Simulation summary

Q: What does r2SCAN give for CoBe3Zn2 (R-3m, rhombohedral)?
A: The ρ_calc is 5.98 g/cm³, the energy above the convex hull of competing phases is 59 meV per atom, the E_coh is 3.27 eV per atom and the DOS(EF) is 0.29 per eV per atom.

Q: What does PBEsol give for Fe10Al6B (P-31m, trigonal)?
A: The mean current spin polarization ⟨P⟩ (e-ph scattering only) is 81 %, the max. current spin polarization P_max over all directions (e–ph scattering only) is 84 %, the unsigned mean current spin polarisation with phonon scattering alone is 81 % and the electron-phonon resistivity at 300 K along the direction of highest conductivity is 34.56 μΩ cm.

Task: estimate the r2SCAN result for Nb6W2Mo (C2/m).
Answer: mean Nb Bader volume 16.2 Å³, mean W Bader volume 19.9 Å³ and mean Mo Bader volume 17.3 Å³

Q: What does PBEsol give for Hf3CN2 (Immm) (on the lattice of Hf3BN2)?
A: The lowest optical phonon frequency at Γ (imaginary shown as negative) is 126.8 cm-1.

Q: What does r2SCAN give for Ca2LaSi6 (P6/mmm, hexagonal)?
A: The ρλ product along the least favorable axis is 27.5 ×10⁻¹⁶ Ω m².

Q: What does r2SCAN give for Mn4Ni15Si (P4/mmm)?
A: The atomic volume is 11.0 Å^3/atom.

Q: What does PBEsol+DMFT give for a neutral Au vacancy (site 2 of 2) in MnAu2Ga (Pmmm) (32-atom cell)?
A: The largest screened d-shell local moment in the paramagnetic phase is 3.788 μ_B and the largest instantaneous d-shell magnetic moment is 3.881 μ_B.

Task: estimate the r2SCAN+rVV10 result for a (01-11)-oriented surface of ψ-Au3In2.
Answer: surface energy σ 0.97 J/m^2

Q: What does r2SCAN give for Mn2Fe3Al3 (Immm, orthorhombic)?
A: The ρλ product along the least favorable axis is 39.6 ×10⁻¹⁶ Ω m².

Task: estimate the r2SCAN result for NbFeNiIr (Pmmm, orthorhombic).
Answer: elastic stiffness C44 146 GPa, elastic stiffness C55 150 GPa and elastic stiffness C66 170 GPa

Task: estimate the r2SCAN result for CrPt5P (P4/mmm, tetragonal).
Answer: ρ_calc 16.7 g/cm³

Q: What does r2SCAN give for Li8Mg4Hg3ZnP8 (P-4, tetragonal)?
A: The ρ_calc is 4.11 g/cm³ and the E_coh is 2.71 eV per atom.